Simulation summary

When As2OSeS (C2/m) is calculated with HSE06+D3, the unit cell volume is 404.3 Å³, the number of atoms in the cell is 20 and the volume per atom is 20.22 Å³.